{"compound": "Sb(011̄5) on a V₂O₅(001) substrate", "method": "r2SCAN+rVV10", "remark": "this method failed a lab check: work of separation", "work of separation [J/m²]": 0.47}